| Formula | Space group | Functional | Result |
|---|---|---|---|
| WSTe | R3m | rev-vdW-DF2 | cell volume V (hexagonal axes) 192.6 Å³; number of formula units Z 3 |
| Ni | Fm-3m | PBE | cell volume V (4 atoms) 43.47 Å³; volume per atom 10.87 Å³ |
| monoclinic In3GaP4 | Cm, No. 8 | PBEsol | cell volume V 383.9 Å³; number of formula units Z 2 |
| orthorhombic LaIrGaSi | Cmcm, No. 63 | LDA | cell volume V 311.3 Å³; number of atoms in the cell 16 |